First-principles data

Compound; Space group; Case; Theory; Remark; Result
AgIO4; No. 121; -; RPBE; doubtful: it includes the strain energy of another functional's geometry; formation energy 0.28 eV per atom
KZnSb; P63/mmc; -; r²SCAN+rVV10; -; computed band gap 1.08 eV
HP3-silicon disulfide; -; ε_biax = +0.8% in the (001) plane; GGA-PBE; -; static dielectric constant 7.4
cesium lithium bromide (Cs2LiBr3); No. 47; -; r²SCAN+rVV10; -; volume 36.1 Å³ per atom